We ran harmonic phonons (r²SCAN, with PBEsol+U's Born charges) on Ni2TiO4 (Fd-3m, cubic) and found that its band-edge frequency ratio f_upper/f_lower of the first phononic bandgap calculated with r2SCAN (1 if no gap exists) is 1.26, its zero-point energy (r2SCAN) is 67.8 meV atom⁻¹, its lattice vibrational entropy (r2SCAN, T = 298 K) is 121.8 J/(mol K) and its harmonic phonon specific heat C_ph at 298 K using the r2SCAN functional is 133.7 J/(mol K).
We ran r²SCAN+rVV10 on YCI (C2/m, monoclinic) and found that its E above hull is 0.0 meV atom⁻¹, its cohesion energy is 5.56 eV per atom, its DOS(E_F) is 0.33 per eV per atom, its unenhanced Sommerfeld coefficient γ is 2.34 mJ/(mol K²), its density is 5.14 g cm⁻³ and its heat of formation with spin-orbit effects included is -1.054 eV per atom.